Computed values

Formula  Symmetry  Theory  Result
Y3ZnC3  Pmma  r2SCAN+D4  bulk elastic modulus 83 GPa
Fe6CoPd12  R-3  r²SCAN  net magnetization 1.33 μB/atom